Crystal; Space group; Functional; Remark; Result
trigonal Be3 Hg1 S2 Te2; P3m1, No. 156; PET-OMat-S (machine-learned potential); doubtful: it relaxed to a cell whose proportions differ from the given one's by over 8%; "unit cell volume 193.6 Å³; number of formula units Z 1; volume per atom 24.21 Å³"
triclinic Al1 Be1 In1 Se3 Te1; P1, No. 1; PET-OMat-S+D3(BJ) (machine-learned potential); -; "unit cell volume 176.5 Å³; number of atoms in the cell 7"
monoclinic Ba1 La5 Sb6; C2/m, No. 12; DFT (r2SCAN); -; unit cell volume (24 atoms) 878.4 Å³
rhombohedral Bi2 Pb1 Se2 Te2; R-3m, No. 166; optB86b-vdW; -; unit cell volume (hexagonal axes, Z = 3) 665.5 Å³
orthorhombic ordered Mg0.8Zn0.2O; Immm, No. 71; DFT-LDA; -; unit cell volume (20 atoms) 183.8 Å³
hexagonal Ag1 Ba1 Bi1; P6_3/mmc, No. 194; WC; -; "unit cell volume 189.9 Å³; number of atoms in the cell 6; volume per atom 31.65 Å³"
rhombohedral Ga1 In1 S2; R3m, No. 160; DFT-LDA; -; "unit cell volume (hexagonal axes) 272.2 Å³; number of formula units Z 3"
tetragonal Hf1 Nb4 Ta3; P4/mmm, No. 123; PET-OMat-S (machine-learned potential); -; "unit cell volume 149.5 Å³; number of formula units Z 1; volume per atom 18.68 Å³"
trigonal Al2 As2 In1 P1; P3m1, No. 156; DFT (r2SCAN); -; unit cell volume (6 atoms) 142.6 Å³
Ba2AgAl3; Cm; DFT (r2SCAN); -; "unit cell volume (Z = 2) 351.4 Å³; volume per atom 29.28 Å³"
tetragonal Br6 Po1 Rb2; I4/m, No. 87; r²SCAN+rVV10; -; "unit cell volume (Z = 2) 630.2 Å³; volume per atom 35.01 Å³"
tetragonal Ga2 N1 Ti6; I4/mmm, No. 139; DFT (r2SCAN); -; unit cell volume (Z = 2) 267.1 Å³
orthorhombic La1 Na1 S1 Se2 Sr1; Cmcm, No. 63; PET-OMAD-S (machine-learned potential); -; "unit cell volume 640.5 Å³; number of atoms in the cell 24"
rhombohedral Hf1 Mg1 N2; R-3m, No. 166; DFT (r2SCAN); -; "unit cell volume (hexagonal axes, Z = 3) 134.6 Å³; volume per atom 11.21 Å³"
hexagonal Ga2 In1 P3; P6_3mc, No. 186; DFT (PBE); -; unit cell volume (12 atoms) 272.0 Å³
Ca3ZrSi2O9; P21/c; r²SCAN+D4; -; unit cell volume (60 atoms) 776.4 Å³
monoclinic Mo3 Ta1 W2; Pm, No. 6; DFT (PBEsol); -; "unit cell volume 94.84 Å³; number of atoms in the cell 6"
cubic Cu3 Lu1 Ni4 O12; Im-3, No. 204; DFT (PBEsol); -; "unit cell volume (40 atoms) 359.8 Å³; volume per atom 8.996 Å³"
orthorhombic La1 Nd1 Pt6 Rh4; Immm, No. 71; PET-OMat-S (machine-learned potential); -; unit cell volume (Z = 2) 439.4 Å³
trigonal Cs2 K1 O8 Sc1 V2; P3m1, No. 156; CHGNet 0.3.0 (machine-learned potential); -; unit cell volume (Z = 1) 252.4 Å³
monoclinic P2 Se1 V1 Y4; P2/m, No. 10; MACE-MPA-0 (machine-learned potential); -; "unit cell volume (8 atoms) 193.4 Å³; volume per atom 24.18 Å³"
orthorhombic Al5 Ir1 Ni2 Ru1; Pmm2, No. 25; DFT (PBEsol); -; unit cell volume (Z = 1) 140.9 Å³
ZrSBr; Pmmn; rev-vdW-DF2; -; "unit cell volume (6 atoms) 144.3 Å³; volume per atom 24.05 Å³"
orthorhombic Cs2 Se3; Cmc2_1, No. 36; DFT (PBE); -; "unit cell volume 816.0 Å³; number of atoms in the cell 20"
cubic Pb2ScNbO6; Fm-3m; SCAN+rVV10; -; unit cell volume (40 atoms) 533.9 Å³
InVF6; Fm-3m; DFT (PBEsol); -; "unit cell volume 512.7 Å³; number of atoms in the cell 32"
tetragonal Ge1 O4 Ti1; I4_1md, No. 109; DFT (PBE); -; unit cell volume (Z = 4) 246.3 Å³
monoclinic Lu3 Sb2 Te2 Y1; Cm, No. 8; DFT (r2SCAN); -; "unit cell volume 452.1 Å³; number of formula units Z 2"
monoclinic Ag1 Na1 Se3 Te1; P2_1/m, No. 11; r²SCAN+rVV10; -; unit cell volume (12 atoms) 312.1 Å³
Ti4Mn6GeSi; P-3m1; DFT (PBEsol); -; unit cell volume (12 atoms) 150.4 Å³
tetragonal Mo1 Ta2; P4/nmm, No. 129; DFT (PBEsol); -; "unit cell volume 100.8 Å³; number of atoms in the cell 6"
monoclinic H4 S1 Se3 Sr2; Cm, No. 8; PET-MAD-S 1.6+D3(BJ) (machine-learned potential); -; "unit cell volume 472.0 Å³; number of formula units Z 2; volume per atom 23.60 Å³"